| formula | space group | theory | cell volume (16 atoms) [Å³] |
|---|---|---|---|
| Cu$_{3}$Pt$_{12}$Rh | P4/mmm | r²SCAN | 233.1 |